According to DFT-r2SCAN, Sc3Rh4Cd (R-3m) has a total magnetic moment per formula unit of 0.00 μB.
According to DFT-r2SCAN, BiDyO₃ (No. 161) (remark: 4f moments left out) has a total magnetic moment per formula unit of 0.00 μB.
At the DFT-r2SCAN level, Cr3MnGa2 (P4mm) (remark: the magnetic order is undecided) shows a total magnetic moment per formula unit of 0.52 μB.
At the r²SCAN+rVV10 level, O₁₁Se₂V₂ (No. 15) shows a total magnetic moment per formula unit of 0.00 μB.
According to DFT-r2SCAN, O₆SeY₂ (No. 19) has a total magnetic moment per formula unit of 0.00 μB.
According to DFT-r2SCAN, Ca₅Ga₂N₄ (No. 64) has a total magnetic moment per formula unit of 0.69 μB.
At the DFT-HSE06 level, chalcopyrite As₂GeZn shows a total magnetic moment per formula unit of 0.00 μB.
At the DFT-r2SCAN level, FOSc (No. 70) shows a total magnetic moment per formula unit of 0.00 μB.
According to DFT-HSE06, NS₃Sc₃ (No. 62) has a total magnetic moment per formula unit of 0.00 μB.
According to DFT-r2SCAN, CoIr₂W (No. 139) (remark: another spin order may be lower) has a total magnetic moment per formula unit of 1.84 μB.
At the r²SCAN+U+rVV10 level, Cl₆GaSnTi (No. 5) shows a total magnetic moment per formula unit of 1.00 μB.
At the DFT-PBE level, Rh2PdSi (Pnma) shows a total magnetic moment per formula unit of 0.00 μB.
According to r²SCAN+U, CeMoO4Cl (Pc) has a total magnetic moment per formula unit of 1.00 μB.
At the DFT-PBE level, AsLaLiSb (No. 129) shows a total magnetic moment per formula unit of 0.00 μB.
At the DFT-PBE level, CdCu₃O₁₂Ti₄ (No. 204) shows a total magnetic moment per formula unit of 0.00 μB.
At the PBE+D3(BJ) level, FeSe2 (P63/mmc) (remark: another spin order may be lower) shows a total magnetic moment per formula unit of 1.84 μB.
At the DFT-r2SCAN level, Ba2ZnS3 (Pnma) shows a total magnetic moment per formula unit of 0.00 μB.
According to AM05, Fe₂HfMgRe₂ (No. 6) (remark: another spin order may be lower) has a total magnetic moment per formula unit of 1.71 μB.
At the r²SCAN+rVV10 level, 1T-VS2 (P-3m1) shows a total magnetic moment per formula unit of 0.99 μB.
According to PBE0, Al₂BeO₄ (No. 227) has a total magnetic moment per formula unit of 0.00 μB.
According to DFT-r2SCAN, GeMg₅Rh₆ (No. 71) has a total magnetic moment per formula unit of 0.00 μB.
At the DFT-PBEsol level, CoNbNiSi₂ (No. 119) shows a total magnetic moment per formula unit of 0.23 μB.
According to DFT-r2SCAN, AgBrCl₂Tl₂ (No. 139) has a total magnetic moment per formula unit of 0.00 μB.
At the MGGAC level, AgB₂Br₈Ni (No. 164) (remark: another spin order may be lower) shows a total magnetic moment per formula unit of 1.00 μB.